r²SCAN predicts that the Heusler GaNi2Sc(111) surface (Ni-terminated, with Ga beneath and, on the other side, Sc-terminated, with Ni beneath) has a surface energy averaged over both terminations of 1.73 J/m^2 and a directionally averaged mean tensile surface stress f of 3.7 N/m. r²SCAN gives the Al2Mn3B2(010) surface in Cmmm, #65 (terminated by a half-occupied layer of Al, with Mn beneath) a surface energy averaged over both terminations of 1.80 J/m^2 and a directionally averaged mean tensile surface stress f of 2.6 N/m.